First-principles data

compound & space group & functional & remark & result \\
\hline
ordered Ge0.75Si0.25 & C2/m, monoclinic & MACE-MPA-0 (machine-learned potential) & - & unit cell volume (16 atoms) 359.7 Å³ \\
Ti-Ag-Ga compound TiAg2Ga & P63/mmc, hexagonal & PBEsol & - & unit cell volume (8 atoms) 135.1 Å³ \\
AgHg2InTe4 & I-42m & PET-OMAD-S (machine-learned potential) & - & unit cell volume 542.4 Å³; number of atoms in the cell 16; volume per atom 33.90 Å³ \\
CsCl-type TiRh & - & r2SCAN+rVV10 & - & unit-cell volume (Z = 1) 29.42 Å³ \\
Ag2SiS3 & Cc, monoclinic & HSE06 & - & volume of the conventional unit cell (24 atoms) 516.5 Å³; volume per atom 21.52 Å³ \\
C14H18ClN3O4 & P-1, triclinic & r2SCAN+rVV10 & - & unit cell volume 723.2 Å³; number of atoms in the cell 80; volume per atom 9.040 Å³ \\
copper(I) sulfide (Cu2S) & Pbcn, orthorhombic & HSE06 & - & cell volume 182.9 Å³; number of formula units Z 4 \\
Co-Ni-Pd compound CoNiPd4 & Amm2, orthorhombic & vdW-DF2 & - & unit cell volume 186.4 Å³; number of formula units Z 2; volume per atom 15.53 Å³ \\
Ga3P2Sb & Imm2, orthorhombic & PBEsol & - & unit-cell volume (Z = 2) 270.5 Å³ \\
hafnium molybdenum carbide HfMo3C4 & Cmmm, orthorhombic & PET-OMat-S (machine-learned potential) & - & cell volume V (16 atoms) 173.9 Å³; volume per atom 10.87 Å³ \\
tantalum platinum silicide TaPt5Si & P4/mmm, tetragonal & r²SCAN & - & conventional cell volume 108.7 Å³; number of atoms in the cell 7; volume per atom 15.53 Å³ \\
NiZr2O5 & Pnma & r2SCAN+U & - & unit-cell volume 406.7 Å³; number of atoms in the cell 32 \\
Nb-Rh-In compound Nb2Rh2In & I4/mmm, tetragonal & PBEsol & - & unit-cell volume 165.2 Å³; number of formula units Z 2 \\
strontium cobalt tantalum oxide Sr2CoTaO6 & Fm-3m, cubic & LDA+U & - & unit cell volume (Z = 4) 450.4 Å³ \\
lithium manganese iron fluoride Li2MnFeF7 & Imm2, orthorhombic & PBE+U & - & cell volume 582.1 Å³; number of formula units Z 4; volume per atom 13.23 Å³ \\
iron chromium oxide Fe3CrO6 & C2, monoclinic & r2SCAN+U & - & conventional cell volume 219.8 Å³; number of atoms in the cell 20; volume per atom 10.99 Å³ \\
V-Ir compound V2Ir & I4/mmm, tetragonal & rMS-RPBEl & - & unit cell volume 80.61 Å³; number of atoms in the cell 6 \\
BaSrVO4 & Pna21 & PBE+U & - & volume of the unit cell (Z = 4) 457.0 Å³ \\
zirconium vanadium phosphide ZrVP & Pnma, orthorhombic & r²SCAN & - & volume of the unit cell 183.4 Å³; number of formula units Z 4; volume per atom 15.28 Å³ \\
calcium tin telluride CaSn3Te4 & Pm-3m, cubic & PET-OMAD-S (machine-learned potential) & - & conventional cell volume (Z = 1) 249.6 Å³ \\
cubic BaSnO3 & Pm-3m & PBEsol & - & cell volume 70.18 Å³; number of formula units Z 1 \\
Y-Pd-Al compound YPdAl5 & P4/mmm, tetragonal & HISS+SOC & - & unit cell volume (7 atoms) 126.6 Å³ \\
Ti2GaO & R3m & HSE06 & - & unit cell volume (hexagonal axes, 12 atoms) 151.4 Å³; volume per atom 12.61 Å³ \\
zinc sulfide (ZnS) & P63mc, hexagonal & PBEsol & - & conventional cell volume 615.5 Å³; number of atoms in the cell 32 \\
Sr-Li-Mg-Pd compound Sr6LiMgPd6 & C2/m, monoclinic & PBEsol & - & unit cell volume 696.8 Å³; number of formula units Z 2 \\
platinum arsenide PtAs & P63/mmc, hexagonal & PET-MAD-S 1.6 (machine-learned potential) & - & unit cell volume (Z = 2) 71.00 Å³ \\
rubidium metaborate (RbBO2) & R-3c, rhombohedral & PET-OMATPES (a learned potential that was trained on r2SCAN), at its own relaxed structure and not DFT's & - & conventional cell volume (hexagonal axes, 72 atoms) 1158 Å³ \\
BaPd2Zn & Pmmn & r²SCAN & - & unit cell volume 187.8 Å³; number of formula units Z 2 \\
PdSiSe & Pca21, orthorhombic & r2SCAN+rVV10 & - & volume of the unit cell 212.4 Å³; number of formula units Z 4 \\
Rb-K-Pb-Bi compound RbKPb2Bi2 & Imm2, orthorhombic & r2SCAN+rVV10 & - & unit cell volume (12 atoms) 439.2 Å³; volume per atom 36.60 Å³ \\
zirconium silicate (ZrSiO4) & C2, monoclinic & SevenNet-0 (machine-learned potential) & - & unit cell volume (Z = 4) 576.7 Å³ \\
tungsten sulfoselenide (WSeS) & P-3m1, trigonal & GFN1-xTB (tight binding) & doubtful: it relaxed to a cell whose proportions differ from the given one's by over 8% & unit-cell volume 214.3 Å³; number of formula units Z 4 \\